Computed values

Crystal & Symmetry & Method & Bulk modulus B0 [GPa] \\
\hline
NbTaGe & I4/mmm, tetragonal & HSE12s & 193 \\
Na2Ca3Cl8 & C2/m, monoclinic & r²SCAN+rVV10 & 17 \\
VZnAl2 & I-4m2, tetragonal & PET-OMAD-S (machine-learned potential) & 123 \\
CaLa2Se4 & Fd-3m, cubic & r²SCAN+rVV10 & 47 \\